{"formula": "InRb2CsBr4", "sg": "P2/m", "xc": "DFT-PBEsol", "remark": "doubtful", "harmonic mean of the directional hole effective masses [m_e]": 2.021}